DFT results

Calculations on a (001)-oriented surface of monoclinic La3ONSe2 (C2/m) (top layer Se, then La, from the bulk band edges) with HSE06 yield a surface electron affinity of 3.20 eV.

Calculations on a (10-1)-oriented surface of monoclinic WCu2O5 (C2/m) (top layer O, then O, from the bulk band edges) with HSE06 yield a surface electron affinity of 4.76 eV.

Calculations on the (332) surface of In3GaO6 (Ia-3) (ending in 2 O (out of In4O8) over O, half a plane of In2O2, 2 Ga, In2O (out of In2O2) and O, from the bulk band edges) with HSE06 yield a surface electron affinity of 4.55 eV.

Calculations on a (10-10)-oriented surface of hexagonal AuLa3SiS7 (P63) (top layer S, then S and La, from the bulk band edges) with HSE06 yield a surface electron affinity of 3.50 eV.

With r²SCAN+rVV10, we obtain for a (010)-oriented surface of triclinic C16H26Cu2N4O12 (P-1) (top layer H (out of H2O), then 2 H (out of 6 H), C, H (out of H2O), H, C, H (out of HO), C and CO2, from the bulk band edges) a surface electron affinity of 3.49 eV.

With HSE06, we obtain for the (110) surface of Zn3Sb4O6F6 (I-43m) (ending in Sb over O2F (out of O2F2) and ZnSb2O2, from the bulk band edges) a surface electron affinity of 2.57 eV.

With HSE06, we obtain for a (11-20)-oriented surface of hexagonal VSe (P63/mmc) (top layer Se, then V, from the bulk band edges) a surface electron affinity of 2.95 eV.

With r²SCAN+U+rVV10, we obtain for the (10-10) surface of Ni(OH)2 (P-3m1) (ending in OH over Ni, from the bulk band edges) a surface electron affinity of 0.55 eV.

Calculations on a thin (100)-oriented layer of AgMgRbTe2 (film thickness ~9 Å) with PBEsol+D3 yield an electron affinity of 2.91 eV.

Calculations on the (10-12) surface of KLaFe(CN)6 (P-31c) (ending in N over N (out of C2N), 2 C (out of C2N) and N, from the bulk band edges) with HSE06 yield a surface electron affinity of 1.59 eV.

With r²SCAN+U, we obtain for a (131)-oriented surface of orthorhombic NiLa2O3F2 (Cccm) (top layer OF, then F, from the bulk band edges) a surface electron affinity of 2.10 eV.

With HSE06, we obtain for a (021)-oriented surface of orthorhombic Ca2PN3 (Cmce) (top layer Ca, then N, Ca (out of CaN), N (out of CaN), P, N and Ca, from the bulk band edges) a surface electron affinity of -0.84 eV.

Calculations on a (110)-oriented surface of monoclinic MoYN3 (P21/m) (6.0 Å slab) with mBEEF yield a surface electron affinity of 3.88 eV.

Calculations on the (110) surface of Sr2CoSi2O7 (P-421m) (ending in Sr over 2 O, from the bulk band edges) with HSE06 yield a surface electron affinity of 0.23 eV.

With r²SCAN, we obtain for a (112)-oriented surface of tetragonal BiGaNi2Zr2 (I-42d) (top layer Zr, then Zr and 2 Ni, from the bulk band edges) a surface electron affinity of 2.90 eV.

With r²SCAN, we obtain for a (210)-oriented surface of rock salt NdN (top layer NdN, then NdN, from the bulk band edges) (remark: 4f levels left out) a surface electron affinity of 2.98 eV.

With HSE06, we obtain for a (-111)-oriented surface of triclinic W2CuNdO8 (P-1) (top layer O, then O, from the bulk band edges) (remark: 4f levels left out) a surface electron affinity of 4.06 eV.

With HSE06, we obtain for a (210)-oriented surface of cubic BeZn3Te4 (P-43m) (top layer Be (out of ZnBe), then Te, half a layer of Zn and Te, from the bulk band edges) a surface electron affinity of 2.63 eV.

With HSE06, we obtain for a (101)-oriented surface of tetragonal PtSm2BaO5 (P4/mbm) (top layer Sm, then 2 O, from the bulk band edges) (remark: 4f levels left out) a surface electron affinity of 0.98 eV.

Calculations on a (102)-oriented surface of triclinic Cu2C3N3H5I2 (P-1) (top layer H, then CN, from the bulk band edges) with HSE06 yield a surface electron affinity of 2.29 eV.

With GGA-PBEsol, we obtain for a (110)-oriented surface of M-TaYO4 (4.7 Å slab) a surface electron affinity of 1.88 eV.

With SCAN+rVV10, we obtain for a (11-20)-oriented surface of trigonal MgKSbCl6 (P312) (13.4 Å slab) a surface electron affinity of 3.38 eV.

With r²SCAN, we obtain for a (111)-oriented surface of monoclinic Zn2Ge3O8 (C2/m) (top layer O, then GeO, from the bulk band edges) a surface electron affinity of 4.53 eV.

With r²SCAN, we obtain for a (110)-oriented surface of orthorhombic AlGdO3 (Imma) (top layer half a layer of GdO, then O, from the bulk band edges) a surface electron affinity of 1.98 eV.